Computed values

crystal & symmetry & theory & result \\
\hline
PdTe₂Th & P3m1 & r2SCAN+rVV10 & calculated E_g (direct) 1.36 eV; calculated SOC-corrected band gap 0.87 eV \\
Be₂N₂Zn & Cmc2₁ & HSE06 & calculated E_g (direct) 3.74 eV \\
CsRbHgF6 & P3m1 & r2SCAN & calculated E_g (direct) 1.26 eV; calculated SOC-corrected band gap 1.16 eV \\
simonite As₃HgS₆Tl & - & HSE06 & calculated E_g (direct) 2.43 eV; calculated SOC-corrected band gap 2.34 eV; calculated lowest direct energy gap with spin–orbit effects 2.38 eV \\